According to r2SCAN+U, CuPt3O6 [Cmmm] has a Cu 3d contribution to N(EF) in states per eV per Cu atom of 0.56, a Pt 5d contribution to N(EF) in states per eV per Pt atom of 0.22 and an O 2p contribution to N(EF) in states per eV per O atom of 0.038.
At the r2SCAN+rVV10 level, Sr2LaYSe4 [P2/m] shows a Sr 4d contribution to N(EF) in states per eV per Sr atom of 0.34, a La 5d contribution to N(EF) in states per eV per La atom of 0.98, a La 4f contribution to N(EF) in states per eV per La atom of 0.17, an Y 4d contribution to N(EF) in states per eV per Y atom of 1.01 and a Se 4p contribution to N(EF) in states per eV per Se atom of 0.061.
At the DFT-r2SCAN level, SrAg4As2 [P42/mnm] shows a Sr 4d contribution to N(EF) in states per eV per Sr atom of 0.10, an Ag 4d contribution to N(EF) in states per eV per Ag atom of 0.042, an As 4s contribution to N(EF) in states per eV per As atom of 0.019 and an As 4p contribution to N(EF) in states per eV per As atom of 0.28.
At the DFT-r2SCAN level, CuAlTiS4 [Imma] shows a Cu 3d contribution to N(EF) in states per eV per Cu atom of 0.052, an Al 3p contribution to N(EF) in states per eV per Al atom of 0.001, a Ti 3d contribution to N(EF) in states per eV per Ti atom of 0.070 and a S 3p contribution to N(EF) in states per eV per S atom of 0.028.
At the DFT-r2SCAN level, Sc3Ni2Al [Fd-3m] shows a Sc 3d contribution to N(EF) in states per eV per Sc atom of 0.67, a Ni 3d contribution to N(EF) in states per eV per Ni atom of 0.26 and an Al 3p contribution to N(EF) in states per eV per Al atom of 0.73.
According to DFT-r2SCAN, Ba4Nb4O11 [P4/mmm] has a Ba 5d contribution to N(EF) in states per eV per Ba atom of 0.053, a Nb 4d contribution to N(EF) in states per eV per Nb atom of 0.85 and an O 2p contribution to N(EF) in states per eV per O atom of 0.045.
According to DFT-r2SCAN, Ta2MnB2 [P4/mbm] has a Ta 5d contribution to N(EF) in states per eV per Ta atom of 0.41, a Mn 3d contribution to N(EF) in states per eV per Mn atom of 0.92 and a B 2p contribution to N(EF) in states per eV per B atom of 0.089.
According to DFT-r2SCAN, Hf2Pt2Sn [P4/mbm] has a Hf 5d contribution to N(EF) in states per eV per Hf atom of 0.50, a Pt 5d contribution to N(EF) in states per eV per Pt atom of 0.14, a Sn 5s contribution to N(EF) in states per eV per Sn atom of 0.043 and a Sn 5p contribution to N(EF) in states per eV per Sn atom of 0.19.
At the DFT-r2SCAN level, FeNiB [Pnma] shows a Fe 3d contribution to N(EF) in states per eV per Fe atom of 0.58, a Ni 3d contribution to N(EF) in states per eV per Ni atom of 0.33 and a B 2p contribution to N(EF) in states per eV per B atom of 0.15.
At the DFT-r2SCAN level, Sc2RuAu [P4/mmm] shows a Sc 3d contribution to N(EF) in states per eV per Sc atom of 0.43, a Ru 4d contribution to N(EF) in states per eV per Ru atom of 0.33 and an Au 5d contribution to N(EF) in states per eV per Au atom of 0.090.
According to DFT-r2SCAN, ZrFe2P2 [I4/mmm] has a Zr 4d contribution to N(EF) in states per eV per Zr atom of 0.47, a Fe 3d contribution to N(EF) in states per eV per Fe atom of 0.51 and a P 3p contribution to N(EF) in states per eV per P atom of 0.065.
According to DFT-r2SCAN, Ba3Sr7Ca2 [P2/m] has a Ba 5d contribution to N(EF) in states per eV per Ba atom of 0.91, a Sr 4d contribution to N(EF) in states per eV per Sr atom of 0.63 and a Ca 3d contribution to N(EF) in states per eV per Ca atom of 0.48.
According to DFT-r2SCAN, Mg4Pt2Ga3 [C2/m] has a Pt 5d contribution to N(EF) in states per eV per Pt atom of 0.16, a Ga 4s contribution to N(EF) in states per eV per Ga atom of 0.044 and a Ga 4p contribution to N(EF) in states per eV per Ga atom of 0.41.
According to r2SCAN+rVV10, AcCr4Se8 [R-3m] has a Cr 3d contribution to N(EF) in states per eV per Cr atom of 0.20, an Ac 6d contribution to N(EF) in states per eV per Ac atom of 0.029, an Ac 5f contribution to N(EF) in states per eV per Ac atom of 0.025 and a Se 4p contribution to N(EF) in states per eV per Se atom of 0.35.
According to DFT-r2SCAN, Sc5SbSe5 [C2/m] has a Sc 3d contribution to N(EF) in states per eV per Sc atom of 0.71, a Sb 5s contribution to N(EF) in states per eV per Sb atom of 0.003, a Sb 5p contribution to N(EF) in states per eV per Sb atom of 0.077 and a Se 4p contribution to N(EF) in states per eV per Se atom of 0.051.
At the DFT-r2SCAN level, PdPt6Al [P4/mmm] shows a Pd 4d contribution to N(EF) in states per eV per Pd atom of 0.66, a Pt 5d contribution to N(EF) in states per eV per Pt atom of 0.96 and an Al 3p contribution to N(EF) in states per eV per Al atom of 0.10.
At the r2SCAN+rVV10 level, Zr2SbSe2 [R-3m] shows a Zr 4d contribution to N(EF) in states per eV per Zr atom of 1.04, a Sb 5s contribution to N(EF) in states per eV per Sb atom of 0.016, a Sb 5p contribution to N(EF) in states per eV per Sb atom of 0.12 and a Se 4p contribution to N(EF) in states per eV per Se atom of 0.19.
At the DFT-r2SCAN level, Na4NiMn3S8 [R-3m] shows a Ni 3d contribution to N(EF) in states per eV per Ni atom of 0.10, a Mn 3d contribution to N(EF) in states per eV per Mn atom of 0.45 and a S 3p contribution to N(EF) in states per eV per S atom of 0.31.
According to DFT-r2SCAN, MnPd4Au3 [I4/mmm] has a Mn 3d contribution to N(EF) in states per eV per Mn atom of 0.13, a Pd 4d contribution to N(EF) in states per eV per Pd atom of 0.39 and an Au 5d contribution to N(EF) in states per eV per Au atom of 0.11.
According to DFT-r2SCAN, ordered Ta0.25Nb0.75Mn [P4/mmm] has a Ta 5d contribution to N(EF) in states per eV per Ta atom of 0.14, a Nb 4d contribution to N(EF) in states per eV per Nb atom of 0.19 and a Mn 3d contribution to N(EF) in states per eV per Mn atom of 0.28.
At the DFT-r2SCAN level, MnCuZn2 [P4/mmm] shows a Mn 3d contribution to N(EF) in states per eV per Mn atom of 0.48, a Cu 3d contribution to N(EF) in states per eV per Cu atom of 0.069 and a Zn 3d contribution to N(EF) in states per eV per Zn atom of 0.009.
At the DFT-r2SCAN level, GdNi5Si3 [Pnma] shows a Gd 5d contribution to N(EF) in states per eV per Gd atom of 0.55, a Gd 4f contribution to N(EF) in states per eV per Gd atom of 0.023, a Ni 3d contribution to N(EF) in states per eV per Ni atom of 0.46 and a Si 3p contribution to N(EF) in states per eV per Si atom of 0.30.
At the DFT-r2SCAN level, Mo2CoPt [Pmmm] shows a Mo 4d contribution to N(EF) in states per eV per Mo atom of 0.52, a Co 3d contribution to N(EF) in states per eV per Co atom of 0.40 and a Pt 5d contribution to N(EF) in states per eV per Pt atom of 0.19.
At the DFT-r2SCAN level, RhPt2B [Cm] shows a Rh 4d contribution to N(EF) in states per eV per Rh atom of 1.00, a Pt 5d contribution to N(EF) in states per eV per Pt atom of 0.57 and a B 2p contribution to N(EF) in states per eV per B atom of 0.099.